With DFT (r2SCAN), we obtain for ZnPd5Y6 (Cmmm, no. 65) an imaginary part of the interband dielectric function at 3 eV of 5.5 and an imaginary part of the interband dielectric function at 5 eV of 11.